BaPdPtSb2 (barium palladium platinum antimonide) [I4/mmm, #139] by r2SCAN+rVV10 -> field gradient Vzz (Ba) 2.66 ×10²¹ V/m², field gradient's asymmetry (Ba) 0.00, quadrupole coupling size (Ba) 15.2 MHz, highest NQR line (Ba) 7.58 MHz, field gradient Vzz (Pd) 1.63 ×10²¹ V/m²